DFT results

K2Zr(BO3)2 in R-3m / r²SCAN / energy above the convex hull: 0.0 meV atom⁻¹ / cohesive energy E_c: 6.19 eV atom⁻¹ / density: 3.37 g/cc
perovskite strontium metagermanate / r²SCAN / energy above the convex hull: 84 meV atom⁻¹ / cohesive energy E_c: 5.28 eV atom⁻¹ / density: 6.29 g/cc [expt.: SrGeO3 (triclinic, P-1): density = 4.47 g/cm³ (direct density measurement)]